- monoclinic BaTi2O5 (10-1)/tetragonal InGaP2 (100) [zincblende (110)] stack: r2SCAN+rVV10 work of separation W_sep 1.05 J m-2, minimum interfacial distance 2.16 Å, interface dipole barrier -0.39 eV
- Au3AsSe4 (space group I-42m, No. 121): r2SCAN+D4 net magnetic moment μ 0.00 μB per atom